First-principles data

| Crystal | Space group | Theory | Formation energy per atom [eV per atom] |
|---|---|---|---|
| Ni15ZrSb4 | P4/mmm | r2SCAN | -0.15 |